First-principles data

Crystal	Space group	Method	Result
PaRu<sub>2</sub>Si<sub>2</sub>	I4/mmm	r2SCAN	conventional cell volume 164.1 Å³; number of formula units Z 2
Ti3Ni4Ge4	Immm	MACE-MPA-0 (machine-learned potential)	unit cell volume 307.2 Å³; number of formula units Z 2
Sr<sub>2</sub>PdGa<sub>10</sub>	I4/mmm	r2SCAN	cell volume (Z = 2) 519.2 Å³; volume per atom 19.97 Å³
Hf<sub>5</sub>N<sub>4</sub>	R-3m	r2SCAN	unit-cell volume (hexagonal axes) 346.4 Å³; number of atoms in the cell 27; volume per atom 12.83 Å³